DFT-r2SCAN gives Al1 Cs1 F4 (P-62m, hexagonal) (at 300 K) a lattice thermal conductivity (a) of 0.59 W/(m K), a lattice thermal conductivity (b) of 0.59 W/(m K) and a lattice thermal conductivity (c) of 4.2 W/(m K).
DFT-r2SCAN predicts that Ge1 O6 Te1 Zn1 (P312, trigonal) has an electron Frohlich coupling of 1.49, an electron polaron binding of 92 meV, an electron polaron mass of 0.38 m_e, a hole Frohlich coupling of 6.19 and a mean longitudinal polar phonon of 61 meV.